hexagonal dipotassium ditelluride (KTe) [P6_3/mmc, #194], gap: HSE06, wavelength: 589, thickness: 500 / PBE with independent particles and HSE06's gap / electronic permittivity by independent particles 4.89